{"compound": "Ag2AuSnS4", "space_group": "I-42m", "method": "r2SCAN", "colour CIELAB (L*)": 54, "colour CIELAB (a*)": 1, "colour CIELAB (b*)": 8, "colour CIELAB (C*)": 8}
{"compound": "Pd8GeSb2", "space_group": "#12", "method": "r2SCAN", "colour CIELAB (L*)": 79, "colour CIELAB (a*)": 1, "colour CIELAB (b*)": 6, "colour CIELAB (C*)": 6}
{"compound": "Pt5Ga2Al", "space_group": "Pbam", "method": "r2SCAN", "colour CIELAB (L*)": 81, "colour CIELAB (a*)": 2, "colour CIELAB (b*)": 5, "colour CIELAB (C*)": 5}
{"compound": "MgAg6Ga", "space_group": "#123", "method": "r2SCAN", "colour CIELAB (L*)": 91, "colour CIELAB (a*)": -3, "colour CIELAB (b*)": 10, "colour CIELAB (C*)": 10}
{"compound": "Ca2Ir2AlSn3", "space_group": "#8", "method": "r2SCAN", "colour CIELAB (L*)": 73, "colour CIELAB (a*)": -1, "colour CIELAB (b*)": 3, "colour CIELAB (C*)": 4}
{"compound": "Nb2Co2Ir", "space_group": "#127", "method": "r2SCAN", "colour CIELAB (L*)": 79, "colour CIELAB (a*)": 1, "colour CIELAB (b*)": -1, "colour CIELAB (C*)": 2}
{"compound": "BaPd2In2", "space_group": "#139", "method": "r2SCAN", "colour CIELAB (L*)": 83, "colour CIELAB (a*)": 2, "colour CIELAB (b*)": 18, "colour CIELAB (C*)": 19}
{"compound": "Li2AuTl", "space_group": "F-43m", "method": "r2SCAN", "colour CIELAB (L*)": 92, "colour CIELAB (a*)": -7, "colour CIELAB (b*)": 23, "colour CIELAB (C*)": 24}
{"compound": "Ti6FeS2", "space_group": "P-62m", "method": "r2SCAN", "colour CIELAB (L*)": 80, "colour CIELAB (a*)": 1, "colour CIELAB (b*)": 6, "colour CIELAB (C*)": 6}
{"compound": "Y4NiPd", "space_group": "#15", "method": "r2SCAN", "colour CIELAB (L*)": 75, "colour CIELAB (a*)": 2, "colour CIELAB (b*)": 2, "colour CIELAB (C*)": 3}
{"compound": "LaCuGa", "space_group": "Pnma", "method": "r2SCAN", "colour CIELAB (L*)": 79, "colour CIELAB (a*)": 0.00, "colour CIELAB (b*)": -3, "colour CIELAB (C*)": 3}
{"compound": "VRhAl5", "space_group": "#123", "method": "r2SCAN", "colour CIELAB (L*)": 75, "colour CIELAB (a*)": -2, "colour CIELAB (b*)": 3, "colour CIELAB (C*)": 4}
{"compound": "NiCuSi", "space_group": "#11", "method": "r2SCAN", "colour CIELAB (L*)": 80, "colour CIELAB (a*)": 1, "colour CIELAB (b*)": 7, "colour CIELAB (C*)": 7}
{"compound": "Sc3Pd4Ge2Si2", "space_group": "#71", "method": "r2SCAN", "colour CIELAB (L*)": 75, "colour CIELAB (a*)": 0.00, "colour CIELAB (b*)": 0.00, "colour CIELAB (C*)": 0.00}
{"compound": "YNiZn2", "space_group": "#63", "method": "r2SCAN", "colour CIELAB (L*)": 83, "colour CIELAB (a*)": 1, "colour CIELAB (b*)": 6, "colour CIELAB (C*)": 6}
{"compound": "BiCrS2", "space_group": "#166", "method": "r2SCAN", "colour CIELAB (L*)": 71, "colour CIELAB (a*)": -2, "colour CIELAB (b*)": 1, "colour CIELAB (C*)": 3}
{"compound": "Zr6IrAu", "space_group": "#139", "method": "r2SCAN", "colour CIELAB (L*)": 83, "colour CIELAB (a*)": 0.00, "colour CIELAB (b*)": 7, "colour CIELAB (C*)": 7}
{"compound": "Zr8O2N3", "space_group": "C2/m", "method": "r2SCAN", "colour CIELAB (L*)": 74, "colour CIELAB (a*)": 2, "colour CIELAB (b*)": 2, "colour CIELAB (C*)": 3}
{"compound": "AgAuZnGa", "space_group": "#216", "method": "r2SCAN", "colour CIELAB (L*)": 88, "colour CIELAB (a*)": 0.00, "colour CIELAB (b*)": 1, "colour CIELAB (C*)": 1}
{"compound": "LaPt2AuSi", "space_group": "P4/nmm", "method": "r2SCAN", "colour CIELAB (L*)": 68, "colour CIELAB (a*)": 6, "colour CIELAB (b*)": -4, "colour CIELAB (C*)": 7}
{"compound": "Ni4Pd5Ag", "space_group": "P4/mmm", "method": "r2SCAN", "colour CIELAB (L*)": 85, "colour CIELAB (a*)": 1, "colour CIELAB (b*)": 4, "colour CIELAB (C*)": 4}
{"compound": "YCuSn", "space_group": "#186", "method": "r2SCAN", "colour CIELAB (L*)": 80, "colour CIELAB (a*)": 0.00, "colour CIELAB (b*)": 9, "colour CIELAB (C*)": 9}
{"compound": "YAuSb", "space_group": "P3m1", "method": "r²SCAN+rVV10", "colour CIELAB (L*)": 73, "colour CIELAB (a*)": -3, "colour CIELAB (b*)": 3, "colour CIELAB (C*)": 4}
{"compound": "Mg8Pd2Au", "space_group": "Immm", "method": "r2SCAN", "colour CIELAB (L*)": 84, "colour CIELAB (a*)": 2, "colour CIELAB (b*)": -3, "colour CIELAB (C*)": 3}
{"compound": "Zr4IrGa", "space_group": "#97", "method": "r2SCAN", "colour CIELAB (L*)": 79, "colour CIELAB (a*)": 1, "colour CIELAB (b*)": 2, "colour CIELAB (C*)": 2}
{"compound": "PdAsTe4", "space_group": "#10", "method": "r²SCAN+rVV10", "colour CIELAB (L*)": 80, "colour CIELAB (a*)": 2, "colour CIELAB (b*)": 0.00, "colour CIELAB (C*)": 2}
{"compound": "KSrB12", "space_group": "#225", "method": "r2SCAN", "colour CIELAB (L*)": 42, "colour CIELAB (a*)": -3, "colour CIELAB (b*)": -26, "colour CIELAB (C*)": 26}
{"compound": "ZrTiGa", "space_group": "P4/nmm", "method": "r2SCAN", "colour CIELAB (L*)": 75, "colour CIELAB (a*)": 1, "colour CIELAB (b*)": 1, "colour CIELAB (C*)": 2}
{"compound": "Ag2ZnGa", "space_group": "Imm2", "method": "r2SCAN", "colour CIELAB (L*)": 89, "colour CIELAB (a*)": -2, "colour CIELAB (b*)": 1, "colour CIELAB (C*)": 2}
{"compound": "Na2ZrOsO6", "space_group": "#225", "method": "r2SCAN", "colour CIELAB (L*)": 46, "colour CIELAB (a*)": -7, "colour CIELAB (b*)": -20, "colour CIELAB (C*)": 22}
{"compound": "MgCuSn", "space_group": "#186", "method": "r2SCAN", "colour CIELAB (L*)": 75, "colour CIELAB (a*)": 1, "colour CIELAB (b*)": -11, "colour CIELAB (C*)": 11}
{"compound": "ScWMn4", "space_group": "#216", "method": "r2SCAN", "colour CIELAB (L*)": 79, "colour CIELAB (a*)": 0.00, "colour CIELAB (b*)": 2, "colour CIELAB (C*)": 2}